First-principles data

r2SCAN gives MoMnSb (F-43m) a plasma frequency of 2.10 eV, a rms Fermi velocity of 3.93 ×10⁵ m/s and a resistivity times mean free path of 45.9 ×10⁻¹⁶ Ω m².
r2SCAN predicts that MgFe6Al6 (Immm) has a plasma frequency of 2.77 eV, a rms Fermi velocity of 3.70 ×10⁵ m/s, a resistivity times mean free path of 25.4 ×10⁻¹⁶ Ω m², a lowest plasma frequency of 2.11 eV, a highest plasma frequency of 3.74 eV and a resistivity times mean free path along best axis of 16.2 ×10⁻¹⁶ Ω m².
r2SCAN predicts that Co2RuInC (P4/mmm) has a plasma frequency of 2.52 eV, a rms Fermi velocity of 2.82 ×10⁵ m/s, a resistivity times mean free path of 23.4 ×10⁻¹⁶ Ω m², a lowest plasma frequency of 2.18 eV, a highest plasma frequency of 2.67 eV and a resistivity times mean free path along best axis of 20.6 ×10⁻¹⁶ Ω m².
r2SCAN predicts that Sc2AuZn (P4/mmm) has a plasma frequency of 4.14 eV, a rms Fermi velocity of 4.84 ×10⁵ m/s, a resistivity times mean free path of 14.4 ×10⁻¹⁶ Ω m², a lowest plasma frequency of 2.96 eV, a highest plasma frequency of 4.62 eV and a resistivity times mean free path along best axis of 11.6 ×10⁻¹⁶ Ω m².
r2SCAN gives Ag7Au2Al2 (C2/m) a plasma frequency of 6.31 eV, a rms Fermi velocity of 10.3 ×10⁵ m/s, a resistivity times mean free path of 13.2 ×10⁻¹⁶ Ω m², a lowest plasma frequency of 5.41 eV, a highest plasma frequency of 7.18 eV and a resistivity times mean free path along best axis of 10.5 ×10⁻¹⁶ Ω m².
r2SCAN gives WPt9Zn2 (P4/mmm) a plasma frequency of 3.48 eV, a rms Fermi velocity of 3.39 ×10⁵ m/s, a resistivity times mean free path of 15.4 ×10⁻¹⁶ Ω m², a lowest plasma frequency of 2.54 eV, a highest plasma frequency of 3.87 eV and a resistivity times mean free path along best axis of 12.6 ×10⁻¹⁶ Ω m².
r2SCAN gives Sc2CuAs (P21/m) a plasma frequency of 2.93 eV, a rms Fermi velocity of 2.85 ×10⁵ m/s, a resistivity times mean free path of 17.7 ×10⁻¹⁶ Ω m², a lowest plasma frequency of 2.35 eV, a highest plasma frequency of 3.26 eV and a resistivity times mean free path along best axis of 14.0 ×10⁻¹⁶ Ω m².
r2SCAN predicts that Au6Zn2Al (C2/m) has a plasma frequency of 6.62 eV, a rms Fermi velocity of 11.9 ×10⁵ m/s, a resistivity times mean free path of 14.0 ×10⁻¹⁶ Ω m², a lowest plasma frequency of 6.07 eV, a highest plasma frequency of 6.88 eV and a resistivity times mean free path along best axis of 13.2 ×10⁻¹⁶ Ω m².